DFT results

According to r2SCAN with HSE06 band edges, a Hᵢ center in Zn₄P₆N₁₂S (#217) (at the allowed chemical potentials that minimize its formation energy) has a formation energy with Fermi level at valence band top (charge +1) of -1.05 eV, a formation energy with Fermi level at valence band top (charge 0) of 3.18 eV and a formation energy with Fermi level at valence band top (charge -1) of 6.49 eV.